DFT results

r2SCAN+rVV10 gives Mg2HgCdS4 (I-42m) a volume of the conventional unit cell of 380.3 Å³ and a number of atoms in the cell of 16.
r2SCAN predicts that NiCu4Al5 (#123) has a volume of the conventional unit cell of 126.5 Å³ and a number of atoms in the cell of 10.
PBE gives SnWO5 (#31) a volume of the conventional unit cell (Z = 2) of 206.8 Å³.
r2SCAN+U predicts that LiPbMnO4 (#74) has a volume of the conventional unit cell of 348.6 Å³ and a number of atoms in the cell of 28.
HSE06 gives SrO (#194) a volume of the conventional unit cell of 67.44 Å³ and a number of formula units Z of 2.
r2SCAN+rVV10 predicts that CaMgBiI (#156) has a volume of the conventional unit cell (Z = 1) of 139.4 Å³.
SevenNet-l3i5 (machine-learned potential) gives Sb2TaMoO8 (I-4) a volume of the conventional unit cell (24 atoms) of 315.4 Å³.
PBEsol predicts that ordered Hg0.5Zn0.5Se (#31) has a volume of the conventional unit cell of 203.6 Å³ and a number of atoms in the cell of 8.
r2SCAN gives half-Heusler ScPtSn a volume of the conventional unit cell of 259.4 Å³ and a number of formula units Z of 4.
r2SCAN gives Hf2Ti2CN3 (Cmmm) a volume of the conventional unit cell of 174.2 Å³, a number of formula units Z of 2 and a volume per atom of 10.89 Å³.
PBEsol predicts that ZrWSi (#189) has a volume of the conventional unit cell of 148.0 Å³ and a number of formula units Z of 3.
rVV10 gives BaSO4 (#62) a volume of the conventional unit cell (24 atoms) of 351.1 Å³ and a volume per atom of 14.63 Å³.
RPBE gives L10 MnPd (P4/mmm) (remark: not the ground state) a volume of the conventional unit cell of 31.34 Å³ and a number of atoms in the cell of 2.
PBEsol+SOC predicts that rock-salt HfN has a volume of the conventional unit cell (Z = 4) of 91.09 Å³.
r2SCAN gives Ti2Pb (#63) a volume of the conventional unit cell of 227.6 Å³ and a number of formula units Z of 4.
PBE predicts that cubic CsCdBr3 has a volume of the conventional unit cell (5 atoms) of 177.3 Å³ and a volume per atom of 35.46 Å³.
r2SCAN predicts that BaLaCdTaO6 (#8) has a volume of the conventional unit cell (20 atoms) of 288.6 Å³.
PBEsol gives Na2SrSiSe4 (#121) a volume of the conventional unit cell (16 atoms) of 423.0 Å³ and a volume per atom of 26.44 Å³.
SevenNet-0 (machine-learned potential) predicts that KVSe2 (R3m) has a volume of the conventional unit cell (hexagonal axes) of 292.5 Å³, a number of formula units Z of 3 and a volume per atom of 24.37 Å³.
PET-OMat-S (machine-learned potential) gives Ti3V3C2N4 (#12) a volume of the conventional unit cell (Z = 2) of 225.1 Å³.
revPBE gives ordered LiTa0.5Nb0.5O3 (#146) a volume of the conventional unit cell (hexagonal axes, 30 atoms) of 335.0 Å³ and a volume per atom of 11.17 Å³.
r2SCAN gives Sc3PtMn2 (#123) a volume of the conventional unit cell of 112.0 Å³ and a number of formula units Z of 1.
EAM (force field) predicts that Co9Ag (Amm2) has a volume of the conventional unit cell (20 atoms) of 236.1 Å³.
PBE predicts that In4Sb3P (#215) has a volume of the conventional unit cell of 270.4 Å³ and a number of formula units Z of 1.